DFT results

DFT (r2SCAN) run on monoclinic MgGa2Se2Te2 (space group #5) finished: average distance from Se to its 3 nearest neighbors = 2.496 Å